Simulation summary

| Compound | Space group | Case | Method | Harmonic heat capacity at 298 K by a learned potential [J/(mol K)] |
|---|---|---|---|---|
| Mo<sub>3</sub>SiTe<sub>3</sub> | No. 176 | element: Te | a learned potential, harmonic, at constant volume, on a structure that the potential relaxed and DFT didn't | 161.7 |
| NiLiH<sub>3</sub> | No. 221 | - | a learned potential, harmonic, at constant volume, on a structure that the potential relaxed and DFT didn't | 69.0 |
| BiTeO3F | P21 | - | a learned potential, harmonic, at constant volume, on a structure that the potential relaxed and DFT didn't | 122.4 |
| TiSnTe | P4/nmm | - | a learned potential, harmonic, at constant volume, on a structure that the potential relaxed and DFT didn't | 71.4 |
| ZnSeO3 | P21/c | - | a learned potential, harmonic, at constant volume, on a structure that the potential relaxed and DFT didn't | 94.0 |
| RuTiSb<sub>2</sub> | No. 164 | element: Sb | a learned potential, harmonic, at constant volume, on a structure that the potential relaxed and DFT didn't | 94.0 |
| Al<sub>3</sub>BeCa | No. 107 | - | a learned potential, harmonic, at constant volume, on a structure that the potential relaxed and DFT didn't | 107.5 |
| EuB<sub>2</sub>O<sub>3</sub>F<sub>2</sub> | No. 157 | - | a learned potential, harmonic, at constant volume, on a structure that the potential relaxed and DFT didn't | 120.0 |